Ba3Pa2PuAs6 in C2/m, No. 12 by r²SCAN+rVV10 => energy above the convex hull 3 meV per atom, cohesive energy 4.91 eV/atom, total density of states (TDOS) at E_F 0.65 per eV per atom, band-structure Sommerfeld coefficient γ_band 18.5 mJ/(mol K²), crystal density 7.25 g/cm³, energy of formation including the spin-orbit interaction -1.383 eV/atom
MgGa2GeN4 in I-42m by DFT-r2SCAN => S_vib at 50 K 4.0 J/(mol K), S_vib at 100 K 22.4 J/(mol K), S_vib at 200 K 72.0 J/(mol K), S_vib at 298 K 120.0 J/(mol K), S_vib at 600 K 232.8 J/(mol K), S_vib at 1000 K 328.0 J/(mol K)
Ge(BF4)2 in C2 by r²SCAN+rVV10 => isochoric heat capacity C_V at T = 50 K 53 J/(mol K), isochoric heat capacity C_V at T = 100 K 101 J/(mol K), isochoric heat capacity C_V at T = 200 K 157 J/(mol K), isochoric heat capacity C_V at T = 298 K 192 J/(mol K), isochoric heat capacity C_V at T = 600 K 242 J/(mol K), isochoric heat capacity C_V at T = 1000 K 261 J/(mol K)
Nb6Pd5Au in Immm by DFT-r2SCAN => energy above the convex hull 37 meV per atom, cohesive energy 5.50 eV/atom, total density of states (TDOS) at E_F 0.63 per eV per atom, band-structure Sommerfeld coefficient γ_band 17.9 mJ/(mol K²), crystal density 10.94 g/cm³, energy of formation including the spin-orbit interaction -0.295 eV/atom